Calculated properties

Compound & Symmetry & Method & Cell volume V (Z = 1) [Å³] \\
\hline
Zn2PtTe2I4 & P-3m1 & vdW-DF3-opt2 & 271.0 \\